First-principles data

- amorphous Zr55Cu30Al10Ni5: r2SCAN (remark: a learned potential made the glass; this method failed its lab check) thermal conductivity (electronic + lattice) at room temperature 4.80 W/m·K, κel(300 K) 4.21 W/m·K, κL(300 K) 0.58 W/m·K